Calculated properties

## MoNiAu2 (space group P4mm)
DFT-r2SCAN results
interband ε_2 at 3 eV: 17
interband ε_2 at 5 eV: 7.4

## CuNb13O33 (space group C2/m), neutral O vacancy, site 4i at 0.03 0 0.62, O-rich
DFT-r2SCAN results
formation energy of the unrelaxed defect: 6.15 eV

## PPd8Sb2 (space group #12)
DFT-r2SCAN results
ρ × λ (worst axis): 30.0 ×10⁻¹⁶ Ω m²

## Ba2ScSbO6 (space group Fm-3m)
HSE06+BSE results
refractive index n at 589 nm with electron-hole interaction: 2.143

## BaIn5Pt (space group #123)
SG4 results
frequency of the lowest Γ-point optical mode (negative values denote imaginary frequencies): 54.18 1/cm

## AuF6Sn (space group #2)
DFT-HSE06 results
high-frequency relative permittivity: 2.53
optical refractive index: 1.59
optical birefringence: 0.131
reflectance R (hν < E_g): 0.052
electronic polarisability: 9.20 Å³ per formula unit

## As3B2In2P (space group #8), (010)-plane biaxial strain: -0.75%
PET-OMAD-S (machine-learned potential) results
volume per atom: 19.2 A^3/atom

## ordered In0.875Al0.125P (space group #216)
DFT-HSE06 results
calculated band gap: 1.70 eV

## lithium azide (LiN3) (space group C2/m), (010) surface, 11.5 Å film
DFT-HSE06 results
surface EA: 1.49 eV

## In2Cr2F7 (space group Cmmm)
r²SCAN+U results
d_NN(Cr–F): 2.06 Å
d_NN(In–F): 2.22 Å

## O2Sb5Tl13 (space group #2)
DFT-r2SCAN results
bulk modulus K: 17 GPa

## Ba2O6PuRb3 (space group #12)
DFT-r2SCAN results
convex hull distance ΔE_hull: 0.0 meV/atom
atomisation energy per atom: 4.70 eV/atom
ρ: 5.94 g/cc
SOC-corrected formation energy: -2.513 eV/atom

## C18H11IN2O (space group P-1)
r²SCAN+rVV10 results
E_form: 0.01 eV/atom

## DyAgZrS4 (space group Imma)
DFT-r2SCAN results
remark: 4f levels left out
convex hull distance ΔE_hull: 0.0 meV/atom
ρ: 4.92 g/cc

## Sc3Sn7 (space group #65)
DFT-r2SCAN results
volume per atom: 23.9 A^3/atom

## GaSb/InAs heterostructure on a (001) InAs substrate
HSE06 + spin-orbit coupling results
ΔE_c (InAs relative to GaSb): -0.899 eV
ΔE_v (GaSb relative to InAs): 0.589 eV
calculated energy gap of GaSb: 0.610 eV
calculated energy gap of InAs: 0.300 eV
observed: the interface of GaSb with InAs: conduction band offset = 0.88 eV (in size), valence band offset = 0.51 eV (GaSb's edge is the higher)

## Au2CNV4 (space group #164)
DFT-r2SCAN results
unscreened Drude plasma energy: 3.57 eV
minimum unscreened plasma energy over polarizations: 3.23 eV
energy of the lowest-lying plasmon: 12.08 eV
fraction of incident sunlight absorbed by an opaque specimen: 39 %
T_vis of a 10 nm film: 15 %
hyperbolic bandwidth: 0.00 eV

## F6NiNp (space group #225)
r²SCAN+U results
magnitude of the spin contribution to the nickel magnetic moment in the presence of SOC: 1.75 Bohr magnetons
magnitude of the spin contribution to the neptunium magnetic moment in the presence of SOC: 2.48 Bohr magnetons
total spin magnetic moment with spin-orbit coupling: 4.87 μB per formula unit

## BiNS2F6 (space group Cmmm), +0.75% shear strain between [100] and [010]
HSE06+D3 results
remark: doubtful
effective mass of electrons: 1.22 mₑ

## HgMg3Te4 (space group Amm2)
CAM-B3LYP results
calculated band gap: 4.24 eV

## Ga6LiSi (space group #74)
phonons at Γ and the response to a field (r²SCAN+rVV10) results
static relative permittivity supplied to AMSET: 21.1
polar phonon effective energy ħω_eff: 11 meV

## HfSr2Zn (space group #63)
DFT-r2SCAN results
ρ: 4.51 g/cc
energy above the convex hull of competing phases: 127 meV/atom
atomisation energy per atom: 2.86 eV/atom
density of states at the Fermi level: 0.72 per eV per atom

## Ag3F6Ni (space group #14)
r²SCAN+U results
calculated minimum vertical gap between the valence and conduction bands: 0.37 eV

## BiPtY (space group #216)
DFT-r2SCAN results
net magnetization: 0.00 μB per atom